formula & space group & functional & result \\
\hline
Cd$_2$HgSTe$_2$ & I-4m2, #119 & GGA-PBEsol & unit cell volume 371.5 Å³; number of atoms in the cell 12 \\
HfZn & Pm-3m, #221 & HSE & unit cell volume (2 atoms) 35.99 Å³ \\